r2SCAN with HSE06 band edges gives a H interstitial defect in Sr3P6O6N8 (P-3) (at the defect's most favorable μ limit) a formation energy with Fermi level at valence band top (charge +1) of -1.06 eV and a formation energy with Fermi level at valence band top (charge -1) of 4.56 eV. r2SCAN with spin–orbit coupling predicts that holes in SnAu2SrSe4 (I222) (remark: The undoped crystal's own electrons and holes change the coefficient by 10 μV/K or more up to 10¹⁸ per cm³ at 900 K, and the second set's often at heavier doping and lower temperature too. Those values hang on the gap, and on giving electrons and holes the same relaxation time. r2SCAN usually makes a gap too narrow. HSE06 gives these bands a gap of 1.28 eV) has a Seebeck coefficient at 600 K (doping 1e+18 per cm³) of 540 μV/K, a Seebeck coefficient at 600 K (doping 1e+19 per cm³) of 343 μV/K, a Seebeck coefficient at 600 K (doping 1e+20 per cm³) of 157 μV/K and a Seebeck coefficient at 600 K (doping 1e+21 per cm³) of 35 μV/K. PBEsol+SOC predicts that ErAgS2 (R-3m) has a theoretical band gap of 0.0 eV. r²SCAN predicts that hexagonal Lu2O3 has a highest phonon frequency of 638 cm-1, a highest longitudinal phonon frequency at gamma of 638 cm-1, a mean phonon frequency of 306 cm-1, a Debye temperature of the mean phonon frequency of 588 K, a widest phonon gap of 0 cm-1 and a zero point energy of 57.0 meV/atom. In experiments on Lu2O3 (Mn2O3 type, Ia-3), the Debye temperature is 376.1 K (polycrystal, 293 K, from elastic constants, 96% dense). HSE06 predicts that HfCdGa2 (C2/m) has a density of states within about 0.4 eV of the Fermi level of 0.267 states/eV per atom. r2SCAN+rVV10 predicts that trigonal Se has a mean on site force constant (Se) of 105 N/m. r²SCAN gives a dilute Cu solute in FeCo4 (I4/m) a heat of solution of Cu of 0.38 eV, a heat of solution of Cu at saturation of 0.38 eV, a change of volume by one atom of Cu of -0.2 Å³ and an excess of the heat at saturation over that from the element of 0.00 eV. r2SCAN+U gives CrNa2F4 (P21/c) an energy above hull of 68 meV/atom and a density of 3.26 g/cm³.